Computed values

Be1 S2 Zn1 (Pna2<sub>1</sub>, orthorhombic) / r2SCAN / main Raman peak position 320 cm^-1 / percentage of the total Raman spectral area in the strongest line 33 / scattering efficiency of the strongest Raman-active phonon 79 ×10⁻⁹ per cm per sr / Raman efficiency summed over all modes 240 ×10⁻⁹ per cm per sr / mean optical dielectric constant 5.22
B1 Y4 (R-3m, rhombohedral) / r2SCAN / heat of formation 0.00 eV/atom